r2SCAN meta-GGA predicts that cubic NbIrBa<sub>2</sub>O<sub>6</sub> (Fm-3m) has an energy above the convex hull of 10 meV atom⁻¹, a cohesive energy of 6.08 eV atom⁻¹, a crystal density of 8.16 g cm⁻³ and a ΔE<sub>f</sub> with SOC of -2.626 eV atom⁻¹.
r²SCAN+rVV10 predicts that monoclinic C<sub>2</sub>H<sub>8</sub>I<sub>6</sub>N<sub>4</sub>S<sub>2</sub> (C2/c) has an energy above the convex hull of 70 meV atom⁻¹, a cohesive energy of 3.31 eV atom⁻¹, a crystal density of 3.52 g cm⁻³ and a ΔE<sub>f</sub> with SOC of -0.212 eV atom⁻¹.
r2SCAN meta-GGA gives cubic MnCo<sub>2</sub>Se<sub>4</sub> (Fd-3m) an energy above the convex hull of 28 meV atom⁻¹, a cohesive energy of 3.74 eV atom⁻¹ and a crystal density of 6.15 g cm⁻³.
r²SCAN+rVV10 predicts that orthorhombic NpPt<sub>3</sub>Rb<sub>2</sub>S<sub>6</sub> (Fmmm) has an energy above the convex hull of 0.0 meV atom⁻¹, a cohesive energy of 4.76 eV atom⁻¹, a crystal density of 6.73 g cm⁻³ and a ΔE<sub>f</sub> with SOC of -1.129 eV atom⁻¹.
r²SCAN+U predicts that rhombohedral NpLi<sub>8</sub>O<sub>6</sub> (R-3) has an energy above the convex hull of 11 meV atom⁻¹ and a crystal density of 4.45 g cm⁻³.
r2SCAN meta-GGA gives monoclinic TaAc<sub>2</sub>KO<sub>6</sub> (C2/m) an energy above the convex hull of 0.0 meV atom⁻¹, a cohesive energy of 6.62 eV atom⁻¹, a crystal density of 7.53 g cm⁻³ and a ΔE<sub>f</sub> with SOC of -3.325 eV atom⁻¹.
r²SCAN+rVV10 gives AuPSe4 (P-1) an energy above the convex hull of 0.0 meV atom⁻¹, a cohesive energy of 3.10 eV atom⁻¹, a crystal density of 5.27 g cm⁻³ and a ΔE<sub>f</sub> with SOC of -0.073 eV atom⁻¹.
r²SCAN+U gives Sr2PuRuO6 (P21/c) an energy above the convex hull of 38 meV atom⁻¹ and a crystal density of 7.36 g cm⁻³.
r²SCAN+rVV10 predicts that K2SeS2 (Cmc21) has an energy above the convex hull of 0.0 meV atom⁻¹, a cohesive energy of 3.11 eV atom⁻¹ and a crystal density of 2.71 g cm⁻³.
r²SCAN+U+rVV10 predicts that NiIBr (P63mc) has an energy above the convex hull of 26 meV atom⁻¹, a crystal density of 5.50 g cm⁻³ and a ΔE<sub>f</sub> with SOC of -0.438 eV atom⁻¹.
r2SCAN meta-GGA gives triclinic barium pyrovanadate (Ba<sub>2</sub>V<sub>2</sub>O<sub>7</sub>) (P-1) an energy above the convex hull of 48 meV atom⁻¹, a cohesive energy of 6.03 eV atom⁻¹ and a crystal density of 4.57 g cm⁻³.
r²SCAN+rVV10 gives triclinic AuSe<sub>6</sub>Br<sub>2</sub> (P-1) an energy above the convex hull of 27 meV atom⁻¹, a cohesive energy of 2.61 eV atom⁻¹, a crystal density of 5.65 g cm⁻³ and a ΔE<sub>f</sub> with SOC of -0.053 eV atom⁻¹.
r²SCAN+rVV10 predicts that tetragonal CdLiFrPo<sub>2</sub> (I-4m2) has an energy above the convex hull of 0.0 meV atom⁻¹, a crystal density of 6.98 g cm⁻³ and a ΔE<sub>f</sub> with SOC of -0.800 eV atom⁻¹.
r²SCAN+U gives rhombohedral SnCr<sub>3</sub>Na<sub>3</sub>O<sub>8</sub> (R-3m) an energy above the convex hull of 45 meV atom⁻¹, a crystal density of 4.59 g cm⁻³ and a ΔE<sub>f</sub> with SOC of -2.166 eV atom⁻¹.
r2SCAN meta-GGA predicts that Cu7P12S9Cl7 (P63mc) has an energy above the convex hull of 1 meV atom⁻¹, a cohesive energy of 3.39 eV atom⁻¹ and a crystal density of 3.01 g cm⁻³.
r2SCAN meta-GGA predicts that monoclinic Sn<sub>2</sub>Cd<sub>2</sub>K<sub>3</sub>Rb (Pm) has an energy above the convex hull of 3 meV atom⁻¹, a cohesive energy of 1.78 eV atom⁻¹, a crystal density of 3.55 g cm⁻³ and a ΔE<sub>f</sub> with SOC of -0.288 eV atom⁻¹.
r²SCAN+rVV10 gives monoclinic chromium antimony trisulfide (CrSbS<sub>3</sub>) (P2<sub>1</sub>/m) an energy above the convex hull of 83 meV atom⁻¹, a cohesive energy of 3.78 eV atom⁻¹, a crystal density of 4.22 g cm⁻³ and a ΔE<sub>f</sub> with SOC of -0.624 eV atom⁻¹.
r²SCAN+U gives triclinic SrFeP<sub>2</sub>O<sub>8</sub> (P-1) an energy above the convex hull of 136 meV atom⁻¹ and a crystal density of 3.54 g cm⁻³.
r2SCAN meta-GGA predicts that Pm(OH)3 (P63/m) (remark: 4f levels left out) has an energy above the convex hull of 0.0 meV atom⁻¹ and a crystal density of 4.97 g cm⁻³.
r2SCAN meta-GGA predicts that trigonal ZrPt<sub>2</sub>O<sub>6</sub> (P-31m) has an energy above the convex hull of 68 meV atom⁻¹, a cohesive energy of 5.38 eV atom⁻¹, a crystal density of 9.26 g cm⁻³ and a ΔE<sub>f</sub> with SOC of -1.618 eV atom⁻¹.
r²SCAN+U gives cubic perovskite lanthanum titanium trioxide an energy above the convex hull of 107 meV atom⁻¹ and a crystal density of 6.34 g cm⁻³.
r²SCAN+rVV10 gives monoclinic ScAcTl<sub>2</sub>Te<sub>4</sub> (P2/m) an energy above the convex hull of 57 meV atom⁻¹, a cohesive energy of 4.00 eV atom⁻¹, a crystal density of 6.96 g cm⁻³ and a ΔE<sub>f</sub> with SOC of -1.119 eV atom⁻¹.
r2SCAN meta-GGA gives monoclinic K<sub>6</sub>Ge<sub>2</sub>O<sub>7</sub> (P2<sub>1</sub>/c) an energy above the convex hull of 0.0 meV atom⁻¹, a cohesive energy of 4.06 eV atom⁻¹ and a crystal density of 2.99 g cm⁻³.
r²SCAN+rVV10 gives orthorhombic sodium octahydrotriborate (NaB<sub>3</sub>H<sub>8</sub>) (Pmn2<sub>1</sub>) an energy above the convex hull of 56 meV atom⁻¹, a cohesive energy of 3.44 eV atom⁻¹ and a crystal density of 1.10 g cm⁻³.
r2SCAN meta-GGA gives orthorhombic BaSbO<sub>2</sub>F (Cmcm) an energy above the convex hull of 86 meV atom⁻¹, a cohesive energy of 4.79 eV atom⁻¹, a crystal density of 5.52 g cm⁻³ and a ΔE<sub>f</sub> with SOC of -2.552 eV atom⁻¹.
r2SCAN meta-GGA predicts that Na4OIBr (I4mm) has an energy above the convex hull of 7 meV atom⁻¹, a cohesive energy of 2.93 eV atom⁻¹, a crystal density of 3.25 g cm⁻³ and a ΔE<sub>f</sub> with SOC of -1.531 eV atom⁻¹.
r²SCAN+U gives CsAgPuCl6 (P-31c) an energy above the convex hull of 27 meV atom⁻¹ and a crystal density of 3.54 g cm⁻³.
r2SCAN meta-GGA predicts that Na2TiO3 (C2/c) has an energy above the convex hull of 0.0 meV atom⁻¹, a cohesive energy of 5.22 eV atom⁻¹ and a crystal density of 2.96 g cm⁻³. Experimentally, Na2TiO3 (phase not stated) has a density of 3.19 g/cm³.
r²SCAN+rVV10 predicts that vacancy-ordered double perovskite cesium hexabromopalladate(IV) (Fm-3m) has an energy above the convex hull of 0.0 meV atom⁻¹, a cohesive energy of 2.85 eV atom⁻¹ and a crystal density of 4.81 g cm⁻³.
r2SCAN meta-GGA predicts that KNaAmTaO5 (P4/nmm) has an energy above the convex hull of 0.0 meV atom⁻¹, a cohesive energy of 5.78 eV atom⁻¹, a crystal density of 7.00 g cm⁻³ and a ΔE<sub>f</sub> with SOC of -2.857 eV atom⁻¹.
r²SCAN+U gives monoclinic Pd<sub>2</sub>CoK<sub>2</sub>O<sub>6</sub> (C2/m) an energy above the convex hull of 0.0 meV atom⁻¹ and a crystal density of 4.96 g cm⁻³.
r2SCAN meta-GGA predicts that monoclinic MoSr<sub>2</sub>Na<sub>2</sub>O<sub>6</sub> (C2/m) has an energy above the convex hull of 99 meV atom⁻¹, a cohesive energy of 5.00 eV atom⁻¹ and a crystal density of 3.91 g cm⁻³.